- Rb₃O in P6₃/mcm: r2SCAN, for the best-conducting or the mean polarisation threshold energy for interband transitions to give ε″ = 1 (most conductive or averaged polarisation) 1.48 eV, energy of the first plasmon for the polarisation of highest conductivity or averaged over polarisations 1.32 eV